Computed values

hexagonal zinc telluride (P6_3mc, No. 186) / SevenNet-0 (machine-learned potential) / volume of the conventional unit cell (4 atoms) 118.4 Å³
TaNbC (Pnma) / r2SCAN / unit cell volume 167.3 Å³ / number of formula units Z 4